Calculated properties

When a Sb vacancy (V_Sb) in ordered In0.25Al0.75Sb [P-43m] (under the most favorable growth conditions for the defect) is calculated with r2SCAN+rVV10 with HSE06 band edges (remark: further charges may be stable), the formation energy in the -3 charge state with the Fermi level at the valence band maximum is 6.33 eV.
We ran r2SCAN with HSE06 band edges on N at the Si position (N_Si) in Ga2SiSe [I-42d] (under the most favorable growth conditions for the defect) and found that its formation energy in the +1 charge state with the Fermi level at the valence band maximum is 1.86 eV, its formation energy in the 0 charge state with the Fermi level at the valence band maximum is 3.29 eV and its formation energy in the -1 charge state with the Fermi level at the valence band maximum is 4.32 eV.
We ran r2SCAN with HSE06 band edges on B vacancy in MgB4 [Pnma] (site 8d at 0.13 0.06 0.44, in the growth that favours it most) (remark: further charges may be stable) and found that its formation energy in the -1 charge state with the Fermi level at the valence band maximum is 3.23 eV, its formation energy in the -2 charge state with the Fermi level at the valence band maximum is 3.63 eV and its formation energy in the -3 charge state with the Fermi level at the valence band maximum is 4.43 eV.
When Sr at the Ag position (Sr_Ag) in AlAgGe2O6 [C2/c] (atomic chemical potentials pinned by the products of host decomposition) is calculated with r2SCAN with HSE06 band edges, the formation energy in the +1 charge state with the Fermi level at the valence band maximum is -0.94 eV and the formation energy in the -1 charge state with the Fermi level at the valence band maximum is 4.96 eV.
When Ge at the B position (Ge_B) in γ-BiB3O6 (4e position (0.32, 0.66, 0.79), grown under conditions most conducive to this defect) is calculated with r2SCAN with HSE06 band edges, the formation energy in the 0 charge state with the Fermi level at the valence band maximum is 3.15 eV and the formation energy in the -1 charge state with the Fermi level at the valence band maximum is 6.29 eV.
We ran r2SCAN with HSE06 band edges on an interstitial H atom (H_i) in 2-MnP4 (under the most favorable growth conditions for the defect) and found that its formation energy in the +1 charge state with the Fermi level at the valence band maximum is 0.72 eV, its formation energy in the 0 charge state with the Fermi level at the valence band maximum is 1.62 eV and its formation energy in the -1 charge state with the Fermi level at the valence band maximum is 3.03 eV.
When Li at the Ca position (Li_Ca) in grossite (Al4CaO7) (under the most favorable growth conditions for the defect) is calculated with r2SCAN with HSE06 band edges, the formation energy in the 0 charge state with the Fermi level at the valence band maximum is 3.44 eV and the formation energy in the -1 charge state with the Fermi level at the valence band maximum is 4.36 eV.
When F on S's site in Ag2SnGeS4 [Pmn21] (site 4b at 0.2 0.19 0.59, in the growth that favours it most) is calculated with r2SCAN with HSE06 band edges (remark: further charges may be stable), the formation energy in the +1 charge state with the Fermi level at the valence band maximum is -0.17 eV and the formation energy in the -1 charge state with the Fermi level at the valence band maximum is 2.38 eV.
We ran r2SCAN with HSE06 band edges on the K self-interstitial (K_i) in KSi2P3 [C2/c] (under the most favorable growth conditions for the defect) and found that its formation energy in the +1 charge state with the Fermi level at the valence band maximum is 0.52 eV and its formation energy in the 0 charge state with the Fermi level at the valence band maximum is 2.16 eV.
When C at the O position (C_O) in La3BO3N2 [Pnma] (4c site (0.4, 0.25, 0.42), most favorable growth conditions for this defect) is calculated with r2SCAN with HSE06 band edges, the formation energy in the +2 charge state with the Fermi level at the valence band maximum is 0.23 eV, the formation energy in the +1 charge state with the Fermi level at the valence band maximum is 0.85 eV, the formation energy in the 0 charge state with the Fermi level at the valence band maximum is 2.19 eV, the formation energy in the -1 charge state with the Fermi level at the valence band maximum is 3.59 eV and the formation energy in the -2 charge state with the Fermi level at the valence band maximum is 5.58 eV.
When a Te-on-Hg antisite defect (Te_Hg) in ordered Hg0.125Cd0.875Te [F-43m] (under the most favorable growth conditions for the defect) is calculated with r2SCAN+rVV10 with HSE06 band edges (remark: further charges may be stable), the formation energy in the +2 charge state with the Fermi level at the valence band maximum is 0.87 eV, the formation energy in the +1 charge state with the Fermi level at the valence band maximum is 1.04 eV and the formation energy in the 0 charge state with the Fermi level at the valence band maximum is 1.44 eV.
When O at the As position (O_As) in ordered AlSb0.75As0.25 [P-43m] (under the most favorable growth conditions for the defect) is calculated with r2SCAN+rVV10 with HSE06 band edges (remark: further charges may be stable), the formation energy in the +1 charge state with the Fermi level at the valence band maximum is 2.62 eV, the formation energy in the 0 charge state with the Fermi level at the valence band maximum is 3.41 eV and the formation energy in the -1 charge state with the Fermi level at the valence band maximum is 4.10 eV.
We ran r2SCAN+rVV10 with HSE06 band edges on an As vacancy (V_As) in Al2Sr3As4 [C2/c] (Wyckoff position 8f (0.16, 0.08, 0.57), at the chemical potential limit most favorable to the defect) (remark: further charges may be stable) and found that its formation energy in the +3 charge state with the Fermi level at the valence band maximum is 0.77 eV, its formation energy in the +2 charge state with the Fermi level at the valence band maximum is 0.74 eV, its formation energy in the +1 charge state with the Fermi level at the valence band maximum is 0.88 eV, its formation energy in the 0 charge state with the Fermi level at the valence band maximum is 1.96 eV and its formation energy in the -1 charge state with the Fermi level at the valence band maximum is 3.31 eV.
We ran r2SCAN with HSE06 band edges on Zr at the Tb position (Zr_Tb) in Ti2Tb2O5S2 [I4/mmm] (under the most favorable growth conditions for the defect) and found that its formation energy in the +1 charge state with the Fermi level at the valence band maximum is -1.28 eV and its formation energy in the 0 charge state with the Fermi level at the valence band maximum is 0.60 eV.
We ran r2SCAN with HSE06 band edges on a Ca vacancy (V_Ca) in TiSc2CaO6 [R3] (under the most favorable growth conditions for the defect) and found that its formation energy in the +1 charge state with the Fermi level at the valence band maximum is 1.62 eV, its formation energy in the -1 charge state with the Fermi level at the valence band maximum is 4.20 eV and its formation energy in the -2 charge state with the Fermi level at the valence band maximum is 5.51 eV.
When a S-on-Se antisite defect (S_Se) in Cu3PSe2S2 [Pmn21] (at (0, 0.82, 0.13) on Wyckoff site 2a, growth optimized to form this defect) is calculated with r2SCAN with HSE06 band edges (remark: further charges may be stable), the formation energy in the 0 charge state with the Fermi level at the valence band maximum is -0.06 eV.
We ran r2SCAN with HSE06 band edges on Ti on Si's site in gamma-Si3N4 [Fd-3m] (site 8a at 0.12 0.12 0.12, in the growth that favours it most) and found that its formation energy in the +2 charge state with the Fermi level at the valence band maximum is 2.30 eV, its formation energy in the 0 charge state with the Fermi level at the valence band maximum is 1.95 eV, its formation energy in the -1 charge state with the Fermi level at the valence band maximum is 6.26 eV and its formation energy in the -2 charge state with the Fermi level at the valence band maximum is 11.80 eV.
When F at the O position (F_O) in LiC2O2 [C2/m] (most favourable growth environment for this defect, position 4i, (x, y, z) = (0.19, 0, 0.13)) is calculated with r2SCAN with HSE06 band edges, the formation energy in the +1 charge state with the Fermi level at the valence band maximum is 1.10 eV, the formation energy in the 0 charge state with the Fermi level at the valence band maximum is 3.05 eV and the formation energy in the -1 charge state with the Fermi level at the valence band maximum is 5.38 eV.
When As on Si's site in β-Ca2SiO4 [P21/c] (in the growth that favours it most) is calculated with r2SCAN with HSE06 band edges, the formation energy in the +1 charge state with the Fermi level at the valence band maximum is -2.50 eV, the formation energy in the 0 charge state with the Fermi level at the valence band maximum is 1.79 eV and the formation energy in the -1 charge state with the Fermi level at the valence band maximum is 5.15 eV.
We ran r2SCAN+rVV10 with HSE06 band edges on a C vacancy (V_C) in C8H8Cu2N8 [P21/c] (Wyckoff 4e, x = 0.44, y = 0.56, z = 0.8, equilibrated with the competing phases the compound would decompose into) and found that its formation energy in the +2 charge state with the Fermi level at the valence band maximum is 1.87 eV, its formation energy in the +1 charge state with the Fermi level at the valence band maximum is 2.01 eV, its formation energy in the 0 charge state with the Fermi level at the valence band maximum is 1.56 eV, its formation energy in the -1 charge state with the Fermi level at the valence band maximum is 3.69 eV and its formation energy in the -2 charge state with the Fermi level at the valence band maximum is 8.03 eV.
When a Zn-on-Cu antisite defect (Zn_Cu) in wurtzstannite ZnCu2SiSe4 (under the most favorable growth conditions for the defect) is calculated with r2SCAN with HSE06 band edges, the formation energy in the +1 charge state with the Fermi level at the valence band maximum is -0.03 eV, the formation energy in the 0 charge state with the Fermi level at the valence band maximum is 1.63 eV and the formation energy in the -1 charge state with the Fermi level at the valence band maximum is 3.65 eV.
We ran r2SCAN+rVV10 with HSE06 band edges on O at the As position (O_As) in orthorhombic SiAs2 [Pbam] (Wyckoff site 4g, x = 0.17, y = 0.29, z = 0, growth conditions minimizing the defect's E_form) and found that its formation energy in the +1 charge state with the Fermi level at the valence band maximum is 2.21 eV, its formation energy in the 0 charge state with the Fermi level at the valence band maximum is 2.56 eV and its formation energy in the -1 charge state with the Fermi level at the valence band maximum is 3.52 eV.
We ran r2SCAN with HSE06 band edges on Si on Zn's site in Zn2Si2As3P [C2] (in the growth that favours it most) and found that its formation energy in the +2 charge state with the Fermi level at the valence band maximum is -0.27 eV, its formation energy in the +1 charge state with the Fermi level at the valence band maximum is 0.87 eV, its formation energy in the 0 charge state with the Fermi level at the valence band maximum is 2.29 eV, its formation energy in the -1 charge state with the Fermi level at the valence band maximum is 4.25 eV and its formation energy in the -2 charge state with the Fermi level at the valence band maximum is 6.53 eV.
We ran r2SCAN+rVV10 with HSE06 band edges on F on O's site in α-V2O5 [Pmmn] (site 4e at 0.25 0.1 0.49, in the growth that favours it most) and found that its formation energy in the +1 charge state with the Fermi level at the valence band maximum is -2.02 eV and its formation energy in the 0 charge state with the Fermi level at the valence band maximum is 0.41 eV.
When the Sn self-interstitial (Sn_i) in SnYF7 [P21/c] (under the most favorable growth conditions for the defect) is calculated with r2SCAN with HSE06 band edges (remark: further charges may be stable), the formation energy in the +3 charge state with the Fermi level at the valence band maximum is -9.12 eV, the formation energy in the +2 charge state with the Fermi level at the valence band maximum is -7.85 eV, the formation energy in the +1 charge state with the Fermi level at the valence band maximum is -2.65 eV and the formation energy in the 0 charge state with the Fermi level at the valence band maximum is 2.06 eV.
When the Sr self-interstitial (Sr_i) in Cu2SrO4 [I41/a] (atomic chemical potentials pinned by the products of host decomposition) is calculated with r2SCAN with HSE06 band edges (remark: further charges may be stable), the formation energy in the +2 charge state with the Fermi level at the valence band maximum is 2.57 eV, the formation energy in the +1 charge state with the Fermi level at the valence band maximum is 3.26 eV and the formation energy in the 0 charge state with the Fermi level at the valence band maximum is 5.00 eV.
When Y at the Ca position (Y_Ca) in orthorhombic SnCa2 (4c site (0.16, 0.25, 0.57), most favorable growth conditions for this defect) is calculated with r2SCAN with HSE06 band edges (remark: further charges may be stable), the formation energy in the +1 charge state with the Fermi level at the valence band maximum is -0.02 eV and the formation energy in the 0 charge state with the Fermi level at the valence band maximum is 0.36 eV.
We ran r2SCAN+rVV10 with HSE06 band edges on S at the Se position (S_Se) in InAgP2Se6 [P-31c] (under the most favorable growth conditions for the defect) and found that its formation energy in the +1 charge state with the Fermi level at the valence band maximum is -0.06 eV, its formation energy in the 0 charge state with the Fermi level at the valence band maximum is 0.04 eV and its formation energy in the -1 charge state with the Fermi level at the valence band maximum is 2.11 eV.
When an As vacancy (V_As) in ordered AlAs0.5P0.5 [P-4m2] (under the most favorable growth conditions for the defect) is calculated with r2SCAN with HSE06 band edges (remark: further charges may be stable), the formation energy in the +3 charge state with the Fermi level at the valence band maximum is 1.16 eV, the formation energy in the +2 charge state with the Fermi level at the valence band maximum is 1.43 eV, the formation energy in the +1 charge state with the Fermi level at the valence band maximum is 1.67 eV, the formation energy in the 0 charge state with the Fermi level at the valence band maximum is 2.98 eV, the formation energy in the -1 charge state with the Fermi level at the valence band maximum is 4.40 eV and the formation energy in the -2 charge state with the Fermi level at the valence band maximum is 7.15 eV.
When F on Te's site in rock-salt PbTe [Fm-3m] (in the growth that favours it most) is calculated with r2SCAN+rVV10 with HSE06 band edges, the formation energy in the +1 charge state with the Fermi level at the valence band maximum is 0.36 eV and the formation energy in the -1 charge state with the Fermi level at the valence band maximum is 2.19 eV.
We ran r2SCAN+rVV10 with HSE06 band edges on a Zn-on-Cd antisite defect (Zn_Cd) in ordered Cd0.75Zn0.25Se [P-43m] (under the most favorable growth conditions for the defect) and found that its formation energy in the 0 charge state with the Fermi level at the valence band maximum is 0.04 eV.
We ran r2SCAN with HSE06 band edges on an interstitial H atom (H_i) in monoclinic Sr2SiO4 (under the most favorable growth conditions for the defect) and found that its formation energy in the +1 charge state with the Fermi level at the valence band maximum is -2.02 eV and its formation energy in the -1 charge state with the Fermi level at the valence band maximum is 6.41 eV.